- V3ZrO9 (Cc): PBEsol+DMFT at 600 K, paramagnetic largest instantaneous local moment along one axis by DMFT 1.58 μB, paramagnet's largest lasting local moment along one axis by DMFT 0.84 μB, gap of the paramagnet by DMFT 0.41 eV